First-principles data

* InGeTaO6 (P-31c), electrons: HSE06 with spin–orbit coupling highest power factor over relaxation time (with a coefficient of at least 100 microvolt per K, 300 K) 2.6 ×10¹⁰ W/(m K² s), highest power factor over relaxation time (with a coefficient of at least 100 microvolt per K, 600 K) 24 ×10¹⁰ W/(m K² s)
* BaMg4Si3 (P4/mmm), electrons: r2SCAN with spin–orbit coupling (remark: The undoped crystal's own electrons and holes change the coefficient by 10 μV/K or more up to 10²⁰ per cm³ at 300 K, up to 10²⁰ at 600 K and up to 10²⁰ at 900 K, and the second set's often at heavier doping and lower temperature too. Those values, of which some even have their sign reversed, hang on the overlap, and on giving electrons and holes the same relaxation time. r2SCAN can close a real gap. HSE06 gives these bands no gap) highest power factor over relaxation time (600 K) 10 ×10¹⁰ W/(m K² s), highest power factor over relaxation time (900 K) 19 ×10¹⁰ W/(m K² s)
* Cu$_2$In$_2$Se$_3$S (C2), n-type carriers: r2SCAN with spin–orbit coupling (remark: The undoped crystal's own electrons and holes change the coefficient by 10 μV/K or more up to 10¹⁸ per cm³ at 600 K and up to 10¹⁹ at 900 K, and the second set's often at heavier doping and lower temperature too. Those values hang on the gap, and on giving electrons and holes the same relaxation time. r2SCAN usually makes a gap too narrow. HSE06 gives these bands a gap of 0.85 eV) highest power factor over relaxation time (with a coefficient of at least 100 microvolt per K, 600 K) 2.2 ×10¹⁰ W/(m K² s), highest power factor over relaxation time (with a coefficient of at least 100 microvolt per K, 900 K) 4.2 ×10¹⁰ W/(m K² s)
* Sc3O3(PO4) (R3m), electrons: r2SCAN with spin–orbit coupling highest power factor over relaxation time (300 K) 18 ×10¹⁰ W/(m K² s), highest power factor over relaxation time (600 K) 27 ×10¹⁰ W/(m K² s), highest power factor over relaxation time (900 K) 28 ×10¹⁰ W/(m K² s)